Calculated properties

## HfPtZn2 (space group Cmcm), partner: MgO(001), face: (0 1 0)
r2SCAN+rVV10 results
r2SCAN+rVV10 work of adhesion to MgO(001): 0.68 J m-2
Wad/W_coh with MgO(001) (r²SCAN+rVV10): 0.23
specific interfacial energy σ with the (001) face of MgO calculated using r2SCAN+rVV10: 2.07 J m-2

## YWGe3 (space group P63/mmc, #194)
DFT-r2SCAN results
avg. Bader vol. (Y): 15.8 Å³
avg. Bader vol. (W): 17.3 Å³
avg. Bader vol. (Ge): 20.5 Å³